Calculated properties

cubic double perovskite NiIrSr2O6
functional: rMGGAC
remark: other calculations of this phase find no net moment
net magnetic moment: 5.0 μB/formula unit

SrKSbO3 (R3m)
functional: r²SCAN+rVV10
net magnetic moment: 0.00 μB/formula unit

NbSiO4 (I41/amd)
functional: HSE06
net magnetic moment: 0.00 μB/formula unit

powellite (MoCaO4)
functional: r²SCANh
net magnetic moment: 0.00 μB/formula unit